DFT results

- Ti3Ni4Bi4 (I-42m): r2SCAN εs 29
- Ag2ZnSiS4 (I-4): r2SCAN+D3(BJ)-ATM εs 8